{"compound": "SrTiPt2Ga", "space_group": "I-4m2", "method": "PBEsol+DMFT", "coefficient of the T-linear term in the electronic heat capacity [mJ/(mol K²)]": 15.545}
{"compound": "CoPdNi2", "space_group": "R3m", "system": "-1.2% biaxial strain in the (0001) plane", "method": "PBEsol+DMFT", "coefficient of the T-linear term in the electronic heat capacity [mJ/(mol K²)]": 74.36}
{"compound": "CaTi2O4", "space_group": "Cmcm", "method": "PBEsol+DMFT", "coefficient of the T-linear term in the electronic heat capacity [mJ/(mol K²)]": 10.661}
{"compound": "KFeO3", "space_group": "R-3m", "method": "PBEsol+DMFT", "coefficient of the T-linear term in the electronic heat capacity [mJ/(mol K²)]": 15.805}
{"compound": "Ba2IrPdO6", "space_group": "Fm-3m", "method": "PBEsol+DMFT", "coefficient of the T-linear term in the electronic heat capacity [mJ/(mol K²)]": 51.29}
{"compound": "A15 niobium-tin (Nb3Sn)", "space_group": "Pm-3n", "system": "-3% biaxial strain in the (110) plane, other dimensions held", "method": "PBEsol+DMFT", "coefficient of the T-linear term in the electronic heat capacity [mJ/(mol K²)]": 14.932, "expt.": "unstrained Nb3Sn (Pm-3n): Sommerfeld coefficient = 54 mJ/(mol K²) (sintered powder, in 52 kG field, extrapolated to 0 K)"}
{"compound": "FeCo8Ni3", "space_group": "P-31m", "method": "PBEsol+DMFT", "coefficient of the T-linear term in the electronic heat capacity [mJ/(mol K²)]": 185.2}
{"compound": "MgNi2Al", "space_group": "P4/mmm", "method": "PBEsol+DMFT", "coefficient of the T-linear term in the electronic heat capacity [mJ/(mol K²)]": 5.540}
{"compound": "Rh3In2S2", "space_group": "R-3m", "method": "PBEsol+DMFT", "coefficient of the T-linear term in the electronic heat capacity [mJ/(mol K²)]": 8.120}
{"compound": "PdNi5Te6Se2", "space_group": "R3m", "system": "at 1.5 GPa", "method": "PBEsol+DMFT", "coefficient of the T-linear term in the electronic heat capacity [mJ/(mol K²)]": 29.58}
{"compound": "Rh2NiAl (110)", "space_group": "Fm-3m", "system": "10.4 Å film", "method": "PBEsol+DMFT", "coefficient of the T-linear term in the electronic heat capacity [mJ/(mol K²)]": 28.372}
{"compound": "Ag2CuAlSe4", "space_group": "I-4", "system": "+1.2% uniaxial strain along [001]", "method": "PBEsol+DMFT", "coefficient of the T-linear term in the electronic heat capacity [mJ/(mol K²)]": 18.152}